Calculated properties

Q: What does PBEsol, with independent particles give for tetragonal La2ZnSnBi3 (P-4m2) (gap: HSE06, wavelength: 248, period: 100, width: 30, height: 150)?
A: The index of refraction of the film at 248 nm is 1.29 and the film k at 248 nm is 2.67.

Task: estimate the r2SCAN, with independent particles result for tetragonal SrIr2CdBi2 (P-4m2) (gap: HSE06, wavelength: 248, period: 100, width: 30, height: 150).
Answer: index of refraction of the film at 248 nm 2.24 and film k at 248 nm 1.79